Calculated properties

Task: estimate the r2SCAN+U result for AlMoO3 (space group P21/m).
Answer: unit cell volume (Z = 2) 119.2 Å³

Q: What does HSE06 give for CuB4O7 (space group Cmcm)?
A: The unit cell volume is 356.6 Å³ and the number of atoms in the cell is 48.

Task: estimate the optB88-vdW result for Mg2GeSe4 (space group Fd-3m).
Answer: unit cell volume (Z = 8) 1356 Å³

Q: What does MACE-MPA-0 (machine-learned potential) give for La2CuTiSe6 (space group Fm-3m)?
A: The unit cell volume (40 atoms) is 954.1 Å³ and the volume per atom is 23.85 Å³.

Q: What does r2SCAN+rVV10 give for RbK3Pt2Te4 (space group Pmm2)?
A: The unit cell volume (10 atoms) is 324.5 Å³.

Task: estimate the rigid-ion Morse (force field) result for cubic perovskite barium metastannate.
Answer: unit cell volume 70.21 Å³ and number of formula units Z 1

Q: What does r2SCAN give for LiOsGa2 (space group Fm-3m)?
A: The unit cell volume is 219.0 Å³ and the number of formula units Z is 4.

Task: estimate the PBEsol result for PtAg2H2 (space group Immm).
Answer: unit cell volume (10 atoms) 113.7 Å³ and volume per atom 11.37 Å³